Ga₈PdLa₂ (P4/mmm) | r2SCAN | reflectivity at 450 nm 69 % | reflectivity at 550 nm 70 % | reflectivity at 633 nm 68 % | reflectivity at 650 nm 67 %
TiAu2Zn2 (Cmcm) | r2SCAN | reflectivity at 450 nm 48 % | reflectivity at 550 nm 49 % | reflectivity at 633 nm 52 % | reflectivity at 650 nm 53 %
AlZn₃Rh₄ (P4/mmm) | r2SCAN | reflectivity at 450 nm 49 % | reflectivity at 550 nm 50 % | reflectivity at 633 nm 48 % | reflectivity at 650 nm 49 %
BaPdSnGe2 (I4mm) | r2SCAN | reflectivity at 450 nm 51 % | reflectivity at 550 nm 52 % | reflectivity at 633 nm 52 % | reflectivity at 650 nm 52 %
NiZr₆Si₂ (P-62m) | r2SCAN | reflectivity at 450 nm 47 % | reflectivity at 550 nm 55 % | reflectivity at 633 nm 51 % | reflectivity at 650 nm 53 %
Zr3Rh4Ge2Si2 (Immm) | r2SCAN | reflectivity at 450 nm 50 % | reflectivity at 550 nm 53 % | reflectivity at 633 nm 52 % | reflectivity at 650 nm 52 %
Pt₃Pd₃Ge₂ (Pmmm) | r2SCAN | reflectivity at 450 nm 66 % | reflectivity at 550 nm 64 % | reflectivity at 633 nm 62 % | reflectivity at 650 nm 62 %
holmium hexaboride (Pm-3m) | r2SCAN | reflectivity at 450 nm 25 % | reflectivity at 550 nm 13 % | reflectivity at 633 nm 15 % | reflectivity at 650 nm 36 %
Zn₃Au₂CuSc₃ (P-62m) | r2SCAN | reflectivity at 450 nm 50 % | reflectivity at 550 nm 58 % | reflectivity at 633 nm 62 % | reflectivity at 650 nm 62 %
PtTa₄C₂ (Cmcm) | r2SCAN | reflectivity at 450 nm 47 % | reflectivity at 550 nm 53 % | reflectivity at 633 nm 56 % | reflectivity at 650 nm 57 %